Simulation summary

- rhombohedral HfBaO2F2 (space group #160): WC volume of the conventional unit cell (hexagonal axes, 18 atoms) 257.8 Å³, volume per atom 14.32 Å³
- monoclinic Bi3Sn2Ag (space group #11): r2SCAN+rVV10 conventional cell volume (24 atoms) 727.2 Å³
- orthorhombic Ta2Ba2O7 (space group #63): r2SCAN conventional cell volume (Z = 4) 650.8 Å³
- Al4PAs2Sb (space group Pmm2): PBE+D4 cell volume V (8 atoms) 188.5 Å³, volume per atom 23.56 Å³
- rhombohedral Al2MgB6 (space group #166): PBEsol unit cell volume (hexagonal axes, Z = 3) 234.2 Å³, volume per atom 8.673 Å³
- V3ZnN2 (space group P63/mmc): PBEsol conventional cell volume (Z = 2) 125.3 Å³
- triclinic BiAs7O12 (space group #1): r2SCAN+D3(BJ) unit cell volume (20 atoms) 305.5 Å³
- monoclinic Sn5Se7 (space group #12): r2SCAN unit cell volume 663.1 Å³, number of formula units Z 2
- trigonal MoNi2S2Se4 (space group #156): LDA volume of the conventional unit cell 159.8 Å³, number of atoms in the cell 9
- orthorhombic ZrSr2O4 (space group #55): PBE cell volume 214.6 Å³, number of formula units Z 2, volume per atom 15.33 Å³
- hexagonal PdMgEr (space group #189): r2SCAN unit cell volume 188.8 Å³, number of atoms in the cell 9, volume per atom 20.98 Å³
- monoclinic NbTa2AsP2 (space group #9): r2SCAN+SOC conventional cell volume 392.0 Å³, number of atoms in the cell 24, volume per atom 16.33 Å³
- cubic InNb6Mo (space group #200): PBEsol unit cell volume 141.2 Å³, number of atoms in the cell 8
- hexagonal VZnNa2O4 (space group #187): r2SCAN cell volume V 101.1 Å³, number of atoms in the cell 8
- NaV2O4 (space group Pmc21): r2SCAN+U cell volume 283.4 Å³, number of atoms in the cell 28
- SiGe (space group P3m1): GFN1-xTB (tight binding) volume of the conventional unit cell 138.6 Å³, number of formula units Z 3